compound	symmetry	case	method	remark	result	measured
MoOBr2I2	C2/m, No. 12	(001) in-plane biaxial strain of -0.75%	PBEsol+DMFT	-	electronic specific-heat coefficient γ 5.532 mJ/(mol K²)	-
PtCu2Au	Fm-3m	-	DFT (r2SCAN)	-	E above hull 28 meV per atom; atomization energy per atom 4.33 eV atom⁻¹; Fermi-level density of states 0.31 per eV per atom; γ_band 2.96 mJ/(mol K²); ρ_calc 15.54 g/cm³; E_form (SOC) -0.103 eV atom⁻¹	-
Ti4Co3Ir intermetallic	R-3m, No. 166	-	DFT (r2SCAN)	-	E above hull 0.0 meV per atom; atomization energy per atom 5.58 eV atom⁻¹; Fermi-level density of states 0.68 per eV per atom; γ_band 12.80 mJ/(mol K²); ρ_calc 8.43 g/cm³; E_form (SOC) -0.580 eV atom⁻¹	-
Pd4Au3Al	I4/mmm	-	DFT (r2SCAN)	-	E above hull 8 meV per atom; atomization energy per atom 4.15 eV atom⁻¹; Fermi-level density of states 0.18 per eV per atom; γ_band 3.44 mJ/(mol K²); ρ_calc 13.81 g/cm³; E_form (SOC) -0.377 eV atom⁻¹	-
Y4ScAg intermetallic	P4/mmm, No. 123	-	DFT (r2SCAN)	-	E above hull 55 meV per atom; atomization energy per atom 3.95 eV atom⁻¹; Fermi-level density of states 0.99 per eV per atom; γ_band 14.04 mJ/(mol K²); ρ_calc 4.87 g/cm³	-
niobium nickel boride (NbNiB)	Cmcm, No. 63	-	DFT (r2SCAN)	-	vibrational entropy S_vib at T = 50 K 3.0 J/(mol K); vibrational entropy S_vib at T = 100 K 15.3 J/(mol K); vibrational entropy S_vib at T = 200 K 42.0 J/(mol K); vibrational entropy S_vib at T = 298 K 63.3 J/(mol K); vibrational entropy S_vib at T = 600 K 108.9 J/(mol K); vibrational entropy S_vib at T = 1000 K 145.5 J/(mol K)	-
Ti3Ir2Pd intermetallic	P4/mmm, No. 123	-	DFT (r2SCAN)	-	E above hull 19 meV per atom; atomization energy per atom 6.22 eV atom⁻¹; Fermi-level density of states 0.77 per eV per atom; γ_band 10.92 mJ/(mol K²); ρ_calc 11.6 g/cm³; E_form (SOC) -0.812 eV atom⁻¹	-
yttrium vanadium germanide (YV2Ge2)	I4/mmm, No. 139	-	PBEsol+DMFT	-	electronic specific-heat coefficient γ 6.510 mJ/(mol K²)	-
AgAlO2	P63/mmc	-	r²SCAN, harmonic	-	upper-to-lower edge frequency ratio of the lowest phonon band gap (r2SCAN, 1 if no gap) 1; r2SCAN zero-point vibrational energy 72.7 meV per atom; vib. entropy (298 K, r2SCAN) 70.4 J/(mol K)	-
W2Au10Zn3Pd intermetallic	Amm2, No. 38	(001) in-plane biaxial strain of -1.5%	PBEsol+DMFT	-	electronic specific-heat coefficient γ 16.48 mJ/(mol K²)	-
RuB4	P42/nmc	-	a learned potential, harmonic, on a structure that the potential relaxed and DFT didn't	-	edge ratio ν_high/ν_low of the lowest-lying vibrational band gap predicted by an ML potential (1 for a gapless spectrum) 1.21; zero-point energy from a machine-learned potential 96.8 meV per atom; vibrational contribution to the entropy at T = 298 K (ML potential) 48.0 J/(mol K)	-
MnPd2Ag	I4/mmm	-	DFT (r2SCAN)	-	E above hull 45 meV per atom; atomization energy per atom 3.88 eV atom⁻¹; Fermi-level density of states 0.32 per eV per atom; γ_band 3.04 mJ/(mol K²); ρ_calc 10.05 g/cm³	-
hafnium titanium copper telluride (Hf5TiCuTe2)	Amm2, No. 38	-	PBEsol+DMFT	-	electronic specific-heat coefficient γ 10.557 mJ/(mol K²)	-
Sc2PdAgGa4 intermetallic	Amm2, No. 38	-	DFT (r2SCAN)	-	E above hull 48 meV per atom; atomization energy per atom 3.90 eV atom⁻¹; Fermi-level density of states 0.28 per eV per atom; γ_band 5.20 mJ/(mol K²); ρ_calc 7.05 g/cm³	-
Ca3Pd2Al3 intermetallic	Pnma, No. 62	-	DFT (r2SCAN)	-	E above hull 52 meV per atom; atomization energy per atom 3.76 eV atom⁻¹; Fermi-level density of states 0.48 per eV per atom; γ_band 8.96 mJ/(mol K²); ρ_calc 3.79 g/cm³	-
zirconium platinum silicide (ZrPtSi)	Pnma, No. 62	-	DFT (r2SCAN)	-	vibrational entropy S_vib at T = 50 K 7.5 J/(mol K); vibrational entropy S_vib at T = 100 K 27.3 J/(mol K); vibrational entropy S_vib at T = 200 K 62.7 J/(mol K); vibrational entropy S_vib at T = 298 K 88.5 J/(mol K); vibrational entropy S_vib at T = 600 K 138.0 J/(mol K); vibrational entropy S_vib at T = 1000 K 175.8 J/(mol K)	-
ordered Zr0.5Ti0.5Al	P4/mmm, No. 123	-	DFT (r2SCAN)	-	E above hull 30 meV per atom; atomization energy per atom 4.85 eV atom⁻¹; Fermi-level density of states 0.48 per eV per atom; γ_band 2.26 mJ/(mol K²); ρ_calc 4.51 g/cm³	-
Ag2GaAl6 intermetallic	Immm, No. 71	-	DFT (r2SCAN)	-	E above hull 87 meV per atom; atomization energy per atom 3.28 eV atom⁻¹; Fermi-level density of states 0.37 per eV per atom; γ_band 7.92 mJ/(mol K²); ρ_calc 4.99 g/cm³	-
zinc-blende gallium antimonide (GaSb)	F-43m, No. 216	-	r²SCAN+rVV10	-	isochoric heat capacity CV at T = 50 K 18.0 J/(mol K); isochoric heat capacity CV at T = 100 K 34.0 J/(mol K); isochoric heat capacity CV at T = 200 K 44.8 J/(mol K); isochoric heat capacity CV at T = 298 K 47.4 J/(mol K); isochoric heat capacity CV at T = 600 K 49.2 J/(mol K); isochoric heat capacity CV at T = 1000 K 49.6 J/(mol K)	heat capacity = 11.6 cal/(mol K) (298 K, calorimetry)
amorphous Al38Sn35In27 oxide	-	-	r²SCAN+rVV10	a learned potential made the glass	phonon entropy Sph (T = 300 K) 2.16 k_B per atom; zero-point energy 74.6 meV per atom	-
mercury vanadium bromide (HgVBr3)	P-1, No. 2	-	r²SCAN+U+rVV10	-	E above hull 169 meV per atom; Fermi-level density of states 0.25 per eV per atom; γ_band 2.95 mJ/(mol K²); ρ_calc 5.17 g/cm³; E_form (SOC) -0.734 eV atom⁻¹	-
Cu3Mg2SbO6	R-3c, No. 167	-	harmonic phonons in HSE06 (as a correction to r²SCAN's)	-	phonon entropy at 298 K calculated with the HSE06 hybrid functional 238 J/(mol K); HSE06 harmonic constant-volume heat capacity CV at 298 K 228 J/(mol K); upper-to-lower edge frequency ratio of the lowest phonon band gap (HSE06, 1 if no gap) 1.01; HSE06 highest zone-center phonon frequency without the non-analytical correction 771 1/cm; minimum phonon frequency ω_min from the HSE06 hybrid functional (negative if imaginary, otherwise 0) 0 1/cm; minimum Γ-point optical mode frequency with the HSE06 hybrid functional (imaginary modes negative) 52 1/cm	-
La4IrSn8	Pmm2	-	DFT (r2SCAN)	-	E above hull 43 meV per atom; atomization energy per atom 4.48 eV atom⁻¹; Fermi-level density of states 0.51 per eV per atom; γ_band 15.6 mJ/(mol K²); ρ_calc 7.59 g/cm³; E_form (SOC) -0.715 eV atom⁻¹	-
cadmium germanium nitride (CdGeN2)	I-42d, No. 122	-	DFT (r2SCAN)	-	isochoric heat capacity CV at T = 50 K 14.8 J/(mol K); isochoric heat capacity CV at T = 100 K 33.2 J/(mol K); isochoric heat capacity CV at T = 200 K 58.0 J/(mol K); isochoric heat capacity CV at T = 298 K 73.2 J/(mol K); isochoric heat capacity CV at T = 600 K 91.2 J/(mol K); isochoric heat capacity CV at T = 1000 K 96.4 J/(mol K)	-